DFT results

- hexagonal WRu7 [P-6m2, hexagonal], T = 300 K: DFT (r2SCAN) (remark: metallic, and in good metals electrons carry most of the heat; the lattice part leaves out scattering by electrons, so may be too high) Wiedemann–Franz electronic thermal conductivity at 300 K 51 W/m-K, lattice thermal conductivity along the a axis 18 W/m-K, lattice thermal conductivity κl in the b direction 18 W/m-K, κL along c 21 W/m-K
- monoclinic C6Br6 [P2_1/c, monoclinic]: r²SCAN50 computed band gap 6.24 eV
- monoclinic La2Si2O7 (lanthanum disilicate) [C2/m, monoclinic]: DFT (r2SCAN) frequency of the lowest Γ-point optical mode (negative values denote imaginary frequencies) 45.31 cm⁻¹, mean high-frequency relative permittivity 3.175, directionally averaged long-wavelength refractive index 1.782; vs experimental value: La2Si2O7 (phase not stated): refractive index = 1.762 (at 589 nm, greatest principal value)
- rhombohedral Ca2Al3Sn [R-3m, rhombohedral]: DFT (r2SCAN) position of the reflectivity dip 480 nm, dip reflectance 54 %
- zinc-blende indium antimonide [F-43m, cubic]: r²SCAN+SOC (remark: The undoped crystal's own electrons and holes change the coefficient by 10 μV/K or more up to 10¹⁹ per cm³ at 300 K, up to 10¹⁹ at 600 K and up to 10¹⁹ at 900 K, and the second set's often at heavier doping and lower temperature too. Those values, of which some even have their sign reversed, hang on the gap, and on giving electrons and holes the same relaxation time. r2SCAN can close a real gap. HSE06 gives these bands a gap of 0.12 eV) intrinsic conductivity normalised by the relaxation time τ at 300 K 0.37 ×10¹⁸ per Ω m s, intrinsic conductivity normalised by the relaxation time τ at 600 K 0.96 ×10¹⁸ per Ω m s, intrinsic conductivity normalised by the relaxation time τ at 900 K 1.8 ×10¹⁸ per Ω m s
- orthorhombic CrMoB2 [Amm2, orthorhombic]: MS2 computed band gap 0.00 eV
- tetragonal SrAgAu2In [I-4m2, tetragonal]: DFT (r2SCAN) ΔHf -0.54 eV/atom
- monoclinic NbMoAs4 [Cm, monoclinic]: DFT (r2SCAN) ΔHf -0.42 eV/atom
- tetragonal HfGeO4 (hafnium germanate) [I4_1/a, tetragonal]: a photodiode's simulation (drift-diffusion, with HSE06's gap and carriers and r²SCAN+rVV10's spectrum) (remark: for evenly absorbed light, since the calculation absorbs none) photodetector bandwidth 2.00 GHz, photocurrent density at saturation 1111.0 A/cm²
- rhombohedral PbCdS2 [R-3m, rhombohedral]: r²SCAN+rVV10 magnetic moment per atom 0.00 μ_B/atom
- orthorhombic YZrCoNiAl [Pmm2, orthorhombic], 2/2 superlattice: TM (remark: doubtful: it includes the strain energy of another functional's geometry) ΔHf -0.40 eV/atom
- monoclinic Ba7B4Se13 [C2/c, monoclinic]: r²SCAN+rVV10 shifted to the HSE06 gap principal refractive index at 589 nm (axis inclined 40° to c) 2.39, refractive index for 589 nm light polarised at an angle of 40° to the a-axis 2.40, index of refraction along b at a wavelength of 589 nm 2.47